La2CoPtO6 (P21/c) | r2SCAN+U | lattice vibrational free energy at 50 K: 57 meV per atom | lattice vibrational free energy at 100 K: 54 meV per atom | lattice vibrational free energy at 200 K: 43 meV per atom | lattice vibrational free energy at 298 K: 24 meV per atom | lattice vibrational free energy at 600 K: -74 meV per atom | lattice vibrational free energy at 1000 K: -260 meV per atom
C4H12F4O2S2Pb2 (No. 2), under an applied pressure of 4.5 GPa | HSE06+BSE | binding energy of the lowest zero-momentum exciton: 1.065 eV | photon energy of the first optically allowed exciton resonance: 4.223 eV | refractive index at λ = 589 nm from the Bethe–Salpeter equation: 1.975
MnCo2InN (No. 123), -1.6% uniaxial strain parallel to [001] | HSE06 | calculated band gap Eg: 0.00 eV
SeAtCl (P1) | r2SCAN+rVV10 | E above hull: 44 meV per atom | mass per unit volume: 4.67 g/cm³ | formation enthalpy with spin-orbit coupling: -0.216 eV per atom
CaZr(BO3)2 (No. 148) | r2SCAN | cell volume per atom: 11.3 Å³ per atom
CaRu2B2 (No. 139) | r2SCAN | ⟨ε2^inter⟩ (800–2500 nm): 12
HgGeSe (No. 156) | PBEsol | softest optical mode frequency at q = 0 (negative if unstable): 67.21 cm^-1
CuAlSe2 (No. 84) | r2SCAN+rVV10 | E above hull: 147 meV per atom | E_coh per atom: 3.91 eV per atom | mass per unit volume: 4.13 g/cm³ [measured: CuAlSe2 (chalcopyrite, I-42d): density 4.7 g/cm³]